First-principles data

trigonal ZrAl4C4 (P-3m1, #164) / r2SCAN / wavelength of the reflectance dip: 500 nm / minimum reflectance of the dip: 20 %